r²SCAN gives MnInAl2 in P4/nmm a conventional cell volume (Z = 10) of 702.0 Å³.

PET-OMat-S (machine-learned potential) predicts that cubic double perovskite La2CoFeO6 has a conventional cell volume of 463.1 Å³ and a number of atoms in the cell of 40.

MACE-MPA-0 (machine-learned potential) gives Y2Re4SiGeC2 in Amm2 a conventional cell volume of 319.1 Å³, a number of formula units Z of 2 and a volume per atom of 15.96 Å³.

r2SCAN+SOC gives LaLi4In in Cmmm a conventional cell volume (Z = 2) of 272.3 Å³.

r²SCAN gives hafnium oxide (HfO2) in P42/nmc a conventional cell volume (Z = 2) of 66.06 Å³ and a volume per atom of 11.01 Å³.

r²SCAN gives SrPd4In6 in I-42m a conventional cell volume of 495.2 Å³ and a number of atoms in the cell of 22.

r²SCAN gives CsKSr2Cl6 in Immm a conventional cell volume (40 atoms) of 1370 Å³ and a volume per atom of 34.26 Å³.

r²SCAN predicts that YRu4P3 in P4/mmm has a conventional cell volume (8 atoms) of 120.2 Å³ and a volume per atom of 15.02 Å³.

optB86b-vdW gives Al2NP in Pmm2 a conventional cell volume of 176.6 Å³, a number of atoms in the cell of 12 and a volume per atom of 14.71 Å³.

MACE-MPA-0 (machine-learned potential) gives La3SiN in Cmcm (remark: doubtful: it relaxed to a cell whose proportions differ from the given one's by over 8%) a conventional cell volume of 492.0 Å³ and a number of formula units Z of 4.

r2SCAN+rVV10 predicts that MgCrAs in P4/nmm has a conventional cell volume (Z = 2) of 104.6 Å³.

r2SCAN+rVV10 gives Ag3SiS4 in I-42m a conventional cell volume (Z = 2) of 341.9 Å³.